formula, symmetry, theory, remark, formation enthalpy [eV/atom]
Zn11Sm3, Immm, DFT (r2SCAN), -, -0.38
Sn4AlMg5, P4/mmm, DFT (r2SCAN), -, -0.05
NiCo4WSi9, R3m, r2SCAN+rVV10, doubtful: it includes the strain energy of another functional's geometry, -0.35
PbGe13, I-4m2, hybrid DFT (HSE06), doubtful: it includes the strain energy of another functional's geometry, 0.07
RuMn4Ta, F-43m, DFT (r2SCAN), doubtful: the reference from which the result counts may be unsound, 0.16
C8H19ClGaN, P-1, r2SCAN+rVV10, -, -0.24
Mn2RuV, P4/mmm, RPA@PBEsol, not the ground state; doubtful: it includes the strain energy of another functional's geometry, 0.00
Pb6SSe3Te2, P3m1, DFT (r2SCAN), -, -0.61